Calculated properties

Calculations on the (011) face of orthorhombic Cu4Nd3Ge4 (Immm, orthorhombic) with r²SCAN yield a surface energy per unit area of 1.23 J/m^2.
Calculations on monoclinic ordered SiSe0.5S1.5 (Cm, monoclinic) with r²SCAN yield a Fröhlich-model mass m* of valence-band holes of 1.9 m_e and a Frohlich mass (electron) of 0.93 m_e.
Calculations on monoclinic Ca2Rb2Si3O9 (Pc, monoclinic) with r²SCAN yield a B/G of 2.10, a vl of 5.84 km s⁻¹, a speed of sound (transverse waves) of 3.15 km s⁻¹, a mean acoustic wave velocity of 3.52 km s⁻¹, a Debye temperature of 414 K and a minimum lattice thermal conductivity of 1.1 W/mK.
With DD-r2SCANH, we obtain for hexagonal TiSiC2 (P6_3mc, hexagonal) (-3% isotropic strain within the (10-10) plane) a calculated direct gap Eg,dir of 1.532 eV.
With r²SCAN, we obtain for orthorhombic MgSiAsP (I2_12_12_1, orthorhombic) an electronic dielectric constant of 8.19, a vibrational part of the static dielectric constant of 2.28, an index of refraction of 2.86, a birefringence of 0.069, a reflectance in the transparent region below the gap of 0.233 and an electronic polarizability αe of 14.9 Å³ per formula unit.
With r2SCAN + spin-orbit coupling, we obtain for negative charge carriers (e⁻) in PbFCl-type neodymium oxychloride a Seebeck coefficient (1e+18 cm⁻³ doping, 600 K) of -501 uV/K, a Seebeck coefficient (1e+19 cm⁻³ doping, 600 K) of -305 uV/K, a Seebeck coefficient (1e+20 cm⁻³ doping, 600 K) of -130 uV/K and a Seebeck coefficient (1e+21 cm⁻³ doping, 600 K) of -78 uV/K.
With r2SCAN+rVV10, we obtain for tetragonal GaCd2LiSe4 (I-4, tetragonal) an energy above the ground-state hull of 2 meV per atom, a cohesive energy (E_coh) of 3.15 eV atom⁻¹ and a crystallographic density Dx of 5.05 g/cm3.
Calculations on monoclinic VMnTe4 (P2/m, monoclinic) with r2SCAN+rVV10 yield a bulk elastic modulus of 33 GPa.
With r²SCAN, we obtain for the (001) face of tetragonal BiLiF4 (I4_1/a, tetragonal) (terminated by 2 F over LiBi) a displacement of surface fluorine atoms away from the middle of the slab of -0.09 Å.
With r²SCAN, we obtain for Zr3NiIrPtAl3 (P-6) a mean atoms-in-molecules (AIM) basin volume for Zr of 13.6 Å³, a mean atoms-in-molecules (AIM) basin volume for Ni of 25.0 Å³, a mean atoms-in-molecules (AIM) basin volume for Ir of 28.8 Å³, a mean atoms-in-molecules (AIM) basin volume for Pt of 28.6 Å³ and a mean atoms-in-molecules (AIM) basin volume for Al of 9.9 Å³.
Calculations on monoclinic InMgCa4 (C2/m, monoclinic) with r²SCAN yield a shear modulus of 16.8 GPa, a tensile modulus of 41.1 GPa, a ν of 0.23, a crystallographic density Dx of 2.44 g/cm3, a bulk modulus B of 24.9 GPa and a universal anisotropy of 1.7.
Calculations on trigonal Bi4Pt3Te2 (P31m, trigonal) with r2SCAN+rVV10 yield a L* value of 80, a CIELAB red-green coordinate a* of 0.00, a CIE 1976 b* coordinate of -4 and a chroma C* of 4.
With r2SCAN+rVV10 shifted to the HSE06 gap, we obtain for HfSe4Br2Cl4 (P-1) a calculated blueshift of the absorption onset from the bandgap of 0.06 eV, a direct absorption onset at α = 10 μm⁻¹ of 2.05 eV and an ideal PCE at 0.5 μm absorber thickness (direct transitions only) of 22.1 %.
Calculations on trigonal K2RbBr3 (P-3m1, trigonal) with r2SCAN+rVV10 yield a F_vib(50 K) of 15 meV per atom, a F_vib(100 K) of 6 meV per atom, a F_vib(200 K) of -27 meV per atom, a F_vib(298 K) of -72 meV per atom, a F_vib(600 K) of -254 meV per atom and a F_vib(1000 K) of -555 meV per atom.
Calculations on the (110) face of orthorhombic Ca2SrBaS4 (Imma, orthorhombic) (terminated by Ca2SrBaS4 over Ca2SrBaS4) with r2SCAN+rVV10 yield a half the trace of the surface stress tensor (tensile positive) of 1.0 N/m.
Calculations on electrons in Ti3SnO7 (P21/m) with r2SCAN + spin-orbit coupling yield a Seebeck coefficient (1e+18 cm⁻³ doping, 900 K) of -805 uV/K, a Seebeck coefficient (1e+19 cm⁻³ doping, 900 K) of -610 uV/K, a Seebeck coefficient (1e+20 cm⁻³ doping, 900 K) of -412 uV/K and a Seebeck coefficient (1e+21 cm⁻³ doping, 900 K) of -217 uV/K.